First-principles data

DFT (r2SCAN) predicts that Sb$_8$Te$_9$ in R$\bar{3}$m has a shear elastic modulus of 15 GPa and an elastic modulus (E) of 38 GPa.
r2SCAN+rVV10 gives the mercury tin sulfide Hg$_2$SnS$_4$ in I$\bar{4}$2m a shear elastic modulus of 12 GPa and an elastic modulus (E) of 32 GPa.